According to r2SCAN meta-GGA, intermetallic Mg2NbNi9 (space group P4/mmm, tetragonal) has a J_s of 0.18 T and a DOS spin polarization at E_F of -62 %.

According to r2SCAN+rVV10, intermetallic Sr6PtBi2 (space group P-62m, hexagonal) has a J_s of 0.031 T and a DOS spin polarization at E_F of -52 %.

According to r2SCAN meta-GGA, Y2FeSi (space group Amm2) has a J_s of 0.26 T and a DOS spin polarization at E_F of 29 %.

According to r2SCAN+rVV10, the barium europium iodide Ba3EuI8 (space group I4/mmm, tetragonal) has a J_s of 0.15 T.

According to r2SCAN+U, CoTiV4O12 (space group C2) has a J_s of 0.048 T.

At the r2SCAN meta-GGA level, Ba2Ru3O9(OH) (space group P212121, orthorhombic) shows a J_s of 0.16 T.

At the r2SCAN meta-GGA level, the sodium copper fluoride Na2CuF4 (space group P21/c, monoclinic) shows a J_s of 0.14 T.

According to r2SCAN meta-GGA, BaMo2(PO4)3 (space group R-3c) has a J_s of 0.23 T and a DOS spin polarization at E_F of 100 %.